Simulation summary

r2SCAN+U run on TiFeO3 (space group Cc, No. 9) finished: per-axis rms displacement of Fe atoms from equilibrium at 298 K = 0.074 Å, per-axis rms displacement of Ti atoms from equilibrium at 298 K = 0.063 Å, per-axis rms displacement of O atoms from equilibrium at 298 K = 0.075 Å
r²SCAN run on Pt2LuSi2 (space group P4/nmm, No. 129) finished: per-axis rms displacement of Lu atoms from equilibrium at 298 K = 0.084 Å, per-axis rms displacement of Pt atoms from equilibrium at 298 K = 0.080 Å, per-axis rms displacement of Si atoms from equilibrium at 298 K = 0.079 Å
r2SCAN+rVV10 run on beta-FeSe (space group P4/nmm, No. 129) finished: per-axis rms displacement of Fe atoms from equilibrium at 298 K = 0.112 Å, per-axis rms displacement of Se atoms from equilibrium at 298 K = 0.112 Å
r2SCAN+rVV10 run on Bi2Hg3S2Cl8 (space group C2/m) finished: per-axis rms displacement of Bi atoms from equilibrium at 298 K = 0.124 Å, per-axis rms displacement of Hg atoms from equilibrium at 298 K = 0.153 Å, per-axis rms displacement of S atoms from equilibrium at 298 K = 0.135 Å, per-axis rms displacement of Cl atoms from equilibrium at 298 K = 0.156 Å
r2SCAN+rVV10 run on MnGdCsSe3 (space group Cmcm, No. 63) finished: per-axis rms displacement of Cs atoms from equilibrium at 298 K = 0.155 Å, per-axis rms displacement of Gd atoms from equilibrium at 298 K = 0.104 Å, per-axis rms displacement of Mn atoms from equilibrium at 298 K = 0.115 Å, per-axis rms displacement of Se atoms from equilibrium at 298 K = 0.110 Å
r²SCAN run on Ca3Si2P4 (space group P2_1/c, No. 14) finished: per-axis rms displacement of Ca atoms from equilibrium at 298 K = 0.095 Å, per-axis rms displacement of Si atoms from equilibrium at 298 K = 0.079 Å, per-axis rms displacement of P atoms from equilibrium at 298 K = 0.084 Å